Simulation summary

clinopyroxene CaFeSi₂O₆
functional: GW (G0W0 from r2SCAN)
calculated smallest direct gap: 3.12 eV
calculated E_g (with SOC): 3.11 eV
Z factor at the valence band edge: 0.63
QP renormalization factor Z_CBM: 0.65

C₁₂H₂₆O₂ in P2₁/c
functional: HSE06
calculated smallest direct gap: 7.55 eV
calculated E_g (with SOC): 7.46 eV

Ba₂Zn₄Mn₂As₂Te₅ in I4̄m2
functional: HSE06
calculated smallest direct gap: 0.80 eV
calculated E_g (with SOC): 0.67 eV

In₂AlSb₃ in I4̄m2
functional: GW (G0W0 from r2SCAN)
calculated smallest direct gap: 0.97 eV
Z factor at the valence band edge: 0.76
QP renormalization factor Z_CBM: 0.77
calculated E_g (with SOC): 0.75 eV
calculated min. direct gap (incl. SOC): 0.75 eV

CsCuS₃ in C2/c
functional: HSE06
calculated smallest direct gap: 2.09 eV

PbS3 in P21/m
functional: HSE06
calculated smallest direct gap: 0.70 eV

TlCoCrSe₃ in P2₁/m
functional: HSE06
calculated smallest direct gap: 1.04 eV
calculated E_g (with SOC): 0.84 eV

Cd₃GeSe₂F₆ in C2/m
functional: HSE06
calculated smallest direct gap: 3.13 eV
calculated E_g (with SOC): 3.02 eV

Ga₂Te in P4₁2₁2
functional: r2SCANh
calculated smallest direct gap: 1.15 eV
mass density: 5.04 g cm⁻³

K₂TeO₃ in P3̄
functional: HSE06
calculated smallest direct gap: 5.04 eV
calculated E_g (with SOC): 4.83 eV
mass density: 3.40 g cm⁻³
ΔE vs. competing phases: -107 meV/atom

Ca4AsS2Cl in I4/mmm
functional: HSE06
calculated smallest direct gap: 2.25 eV
calculated E_g (with SOC): 2.17 eV

Cd₂OS in I4̄2d
functional: HSE06
calculated smallest direct gap: 1.32 eV
mass density: 5.58 g cm⁻³
ΔE vs. competing phases: 46 meV/atom

YBi2O4I in P4/mmm
functional: GW (G0W0 from r2SCAN)
calculated smallest direct gap: 3.23 eV
Z factor at the valence band edge: 0.79
QP renormalization factor Z_CBM: 0.82
calculated E_g (with SOC): 2.29 eV
calculated min. direct gap (incl. SOC): 2.56 eV

Cs8AuTl3In5Ga3 in R-3
functional: r2SCAN+rVV10
calculated smallest direct gap: 0.83 eV

KMo₃Si₂O₉ in Ama2
functional: HSE06
calculated smallest direct gap: 2.31 eV

MgSb₂Te₄ in R3̄m
functional: HSE06
calculated smallest direct gap: 0.57 eV